Mg3Co2O7 (magnesium cobalt oxide) (space group Cmc2_1, no. 36); r2SCAN+U; V_zz(Co) -14.7 ×10²¹ V/m²; quadrupole asymmetry parameter for cobalt 0.19; Co NQCC (absolute value) 149 MHz; position of the highest-frequency peak in the cobalt NQR spectrum 31.9 MHz